First-principles data

* beta-TiFeH (space group Pmma, orthorhombic): r²SCAN total magnetic moment per atom 0.33 μB per atom
* Pd4 Sb1 Te7 (space group P3m1, trigonal): vdW-DF-cx total magnetic moment per atom 0.00 μB per atom
* Cl6 Na1 Tl3 V1 (space group R3̄m, rhombohedral): r2SCAN+U (remark: the magnetic order is undecided) total magnetic moment per atom 0.00 μB per atom
* I3 Nb1 (space group Pmmn, orthorhombic): r2SCAN+rVV10 total magnetic moment per atom 0.00 μB per atom
* F4 Li1 Ni1 (space group Cmmm, orthorhombic): r²SCAN total magnetic moment per atom 0.00 μB per atom
* Cu1 P3 Si2 (space group Cc, monoclinic): r²SCAN total magnetic moment per atom 0.00 μB per atom
* CaHgIn (space group P63/mmc): r²SCAN total magnetic moment per atom 0.00 μB per atom
* Mg1 Sn4 Te5 (space group P3m1, trigonal): r²SCAN total magnetic moment per atom 0.00 μB per atom
* Ac1 Ba1 In6 (space group Fm3̄m, cubic): PBE total magnetic moment per atom 0.00 μB per atom
* Fe1 Mg26 O27 (space group Fm3̄m, cubic): r²SCAN (remark: the magnetic order is undecided) total magnetic moment per atom 0.07 μB per atom
* La1 P1 S4 Th2 (space group Pna2₁, orthorhombic): r2SCAN+rVV10 total magnetic moment per atom 0.00 μB per atom
* Zr2CoAuSn2 (space group I-42d): r²SCAN total magnetic moment per atom 0.00 μB per atom
* Au3 Cd14 Na2 (space group R3̄m, rhombohedral): PBE total magnetic moment per atom 0.00 μB per atom
* Al1 La2 Ru1 (space group Fm3̄m, cubic): PBEsol total magnetic moment per atom 0.00 μB per atom
* O1 Se1 Th1 (space group P4/nmm, tetragonal): r2SCAN+D4 total magnetic moment per atom 0.00 μB per atom
* C2 K1 N3 (space group Cmcm, orthorhombic): HSE06+D3 total magnetic moment per atom 0.00 μB per atom
* Al1 F6 Li1 Na2 (space group Ibca, orthorhombic): r2SCAN+rVV10 total magnetic moment per atom 0.00 μB per atom
* Ge1 Na2 O3 (space group Ama2, orthorhombic): r2SCAN+rVV10 total magnetic moment per atom 0.00 μB per atom
* Co3 Fe2 Th1 (space group P6/mmm, hexagonal): r²SCAN total magnetic moment per atom 1.54 μB per atom
* montroydite (HgO): r2SCAN+D4 total magnetic moment per atom 0.00 μB per atom
* Pd3 Tl1 (space group R3̄m, rhombohedral): r²SCAN total magnetic moment per atom 0.00 μB per atom
* F6 Na1 V2 (space group P2/c, monoclinic): r2SCAN+U (remark: the magnetic order is undecided) total magnetic moment per atom 0.56 μB per atom
* Ca4Gd3At17 (space group P1): r²SCAN (remark: the magnetic order is undecided) total magnetic moment per atom 0.88 μB per atom
* BiCuSe2 (space group R-3m): HSE06 total magnetic moment per atom 0.00 μB per atom
* Ag2MnGaTe4 (space group I-4): r²SCAN total magnetic moment per atom 0.50 μB per atom
* I8 Na6 Ti1 (space group Fm3̄m, cubic): r²SCAN (remark: the magnetic order is undecided) total magnetic moment per atom 0.13 μB per atom
* LiInSb (space group F-43m): r²SCAN total magnetic moment per atom 0.00 μB per atom
* Ir1 Rh3 Sc2 (space group P6₃/mmc, hexagonal): r²SCAN total magnetic moment per atom 0.00 μB per atom
* Co2 Li1 O4 (space group I4₁/amd, tetragonal): HSE06 total magnetic moment per atom 0.14 μB per atom
* PdPtGe (space group P4/nmm): r²SCAN total magnetic moment per atom 0.00 μB per atom
* O4 Sb1 Ta1 (space group C2/c, monoclinic): r²SCAN total magnetic moment per atom 0.00 μB per atom
* Li2 O5 Si2 (space group Ccc2, orthorhombic): PBE total magnetic moment per atom 0.00 μB per atom